First-principles data

According to r²SCAN with HSE06 band edges, F on O's site in Ti3O3N2 (Cmcm) (site 8f at 0 0.04 0.12, in equilibrium with the phases into which the crystal would decompose) (remark: further charges may be stable) has a formation energy with the Fermi level at midgap of -0.49 eV.

At the r²SCAN+U level, the zinc manganese fluoride Zn3MnF8 (No. 8) shows a mean force-constant self-term for Zn of 177 N/m, a mean force-constant self-term for Mn of 182 N/m and a mean force-constant self-term for F of 107 N/m.

According to r²SCAN + spin-orbit coupling, Cr2MnGa intermetallic (No. 44) has a magnetic anisotropy energy density of 0.10 MJ/m³ and a magnetic anisotropy energy (MAE) of 0.012 meV per magnetic atom.

At the DFT (r2SCAN) level, SrMg6In4 (P-6m2) shows a CIELAB lightness L* of 87, an a* (CIELAB colour) of 1, a CIELAB b* of -4 and a C* of 4.

At the r²SCAN+rVV10 level, the potassium lead sulfide K5Pb2S5 (No. 12) shows a real part of the dielectric constant at a wavelength of 633 nm of 5.8 and an ε″(633 nm) of 1.9.

At the DFT (r2SCAN) level, BaMgCuSn2 intermetallic (No. 119) shows a 450 nm reflectance of 45 %, a 550 nm reflectance of 50 %, a 633 nm reflectance of 45 % and a 650 nm reflectance of 44 %.

At the DFT (r2SCAN) level, Zr6As2N (No. 12) shows a B0 of 141 GPa.

According to r²SCAN+rVV10 shifted to the HSE06 gap, defect chalcopyrite CdAl2Se4 (No. 82) has a direct absorption onset at α = 1 μm⁻¹ of 3.17 eV, a calculated E_onset − Eg of 0.04 eV, a direct absorption onset at α = 10 μm⁻¹ of 4.06 eV, an α at 589 nm (direct transitions only) of 0.00 per μm and an ideal solar conversion efficiency of a 0.5 micron thick PV cell without phonon-assisted absorption of 2.9 %.

At the MGGAC level, Ta7In intermetallic (No. 65) (at 6 GPa) shows a D(E) averaged from about 0.2 eV below to about 0.2 eV above EF of 0.730 states/eV per atom.

At the DFT (r2SCAN) level, KEu(SO4)2 (P-3m1) shows a first-neighbor distance r(S–O) of 1.44 Å, a first-neighbor distance r(Eu–O) of 2.29 Å and a first-neighbor distance r(K–O) of 2.98 Å.

According to GFN1-xTB (tight binding), B6NP5 (No. 25) has a lowest zone-center optical phonon frequency (negative if imaginary) of 170.1 cm⁻¹.

According to PBEsol+SOC, TiVPd2Si4 (P4/mmm) has a calculated band gap of 0.00 eV.

At the DFT (r2SCAN) level, Cu3POSe3 (Cm) shows a ΔHf of -0.41 eV/atom.

At the r²SCAN + spin-orbit coupling level, NdTeCl (No. 129) (remark: The undoped crystal's own electrons and holes change the coefficient by 10 μV/K or more up to 10¹⁸ per cm³ at 600 K and up to 10¹⁹ at 900 K, and the second set's often at heavier doping and lower temperature too. Those values hang on the gap, and on giving electrons and holes the same relaxation time. r2SCAN usually makes a gap too narrow. In the DFT code and without spin-orbit coupling, HSE06 gives these bands a gap of 1.00 eV) shows an intrinsic Seebeck coefficient along the a axis at 300 K of 98 μV K⁻¹, an intrinsic Seebeck coefficient along the a axis at 600 K of 12 μV K⁻¹, an intrinsic Seebeck coefficient along the a axis at 900 K of -28 μV K⁻¹, a thermopower S (undoped, c direction, 300 K) of -444 μV K⁻¹, a thermopower S (undoped, c direction, 600 K) of -258 μV K⁻¹ and a thermopower S (undoped, c direction, 900 K) of -173 μV K⁻¹.

At the DFT (r2SCAN) level, the silver vanadium oxide Ag3VO4 (No. 31) (remark: elastically unstable) shows a C44 of 3.6 GPa, a C55 of -1.9 GPa and a C66 of 1.7 GPa.

At the DFT (r2SCAN) level, AmZn5 intermetallic (No. 191) shows a real part of the dielectric constant at a wavelength of 633 nm of -2.9 and an ε″(633 nm) of 23.

At the DFT (PBEsol) level, ordered GaSe0.5S0.5 (No. 160) shows an elastic tensor component C44 of 19.27 GPa, an isotropic Poisson ratio (VRH) of 0.272, an aggregate compressional wave velocity VP of 3.879 km s⁻¹, a polycrystalline transverse sound velocity of 2.173 km s⁻¹ and an elastic-constant Debye temperature TD of 268.1 K.

At the DFT (r2SCAN) level, Cs3RbCd2Sn2 intermetallic (No. 6) shows an electric field gradient (EFG) Vzz at rubidium nuclei of -1.80 ×10²¹ V/m², an EFG asymmetry (Rb) of 0.51, a Rb NQCC (absolute value) of 5.82 MHz, a max. NQR freq. (Rb) of 3.03 MHz, an electric field gradient (EFG) Vzz at cadmium nuclei of -24.9 ×10²¹ V/m² and an EFG asymmetry (Cd) of 0.28.

According to DFT (r2SCAN), the barium yttrium palladium oxide Ba2YPdO6 (No. 225) has an absorptive part of the interband relative permittivity at 0.5 eV of 2.5, an absorptive part of the interband relative permittivity at 0.75 eV of 1.9, an absorptive part of the interband relative permittivity at 1 eV of 2.8, an absorptive part of the interband relative permittivity at 1.25 eV of 1.6, an absorptive part of the interband relative permittivity at 1.5 eV of 0.83 and an absorptive part of the interband relative permittivity at 2 eV of 0.37.

According to r²SCAN+rVV10, the (100) surface of Sr5Ge2P6 (Pbam) (ending in half a plane of Sr over P) has a mean tensile surface stress (τ11 + τ22)/2 of 0.7 N/m.

According to rVV10, CO2 (R-3m) (at 3 GPa) has a lowest zone-center optical phonon frequency (negative if imaginary) of 209.5 cm⁻¹.

At the r²SCAN+rVV10 level, F-43m ZnTe(100) on I-42d CuInTe2(001), fit 2 shows an interfacial work of separation of 1.60 J/m^2, a shortest interfacial contact distance of 2.57 Å and an interface dipole barrier of 0.0660 eV.

At the r²SCAN+rVV10 level, ScOBr (No. 59) (at a temperature of 300 K) shows an upper cut-off frequency enclosing 50% of the integrated spectral thermal conductivity κ(ω) for 100 nm grains of 129 cm⁻¹ and an upper cut-off frequency enclosing 90% of the integrated spectral thermal conductivity κ(ω) for 100 nm grains of 434 cm⁻¹.

At the DFT (r2SCAN) level, Ag3Sc3TiSe8 (R-3m) shows a B0 of 59 GPa.